DFT results

Compound  Space group  Method  Wire-grid extinction ratio at 193 nm [dB]  Wire-grid transmittance at 193 nm [%]
YRh3As2  C2/m, no. 12  Meep, on r2SCAN  25.0  28
AuGaSn  P4/nmm  Meep, on r2SCAN+rVV10  9.0  24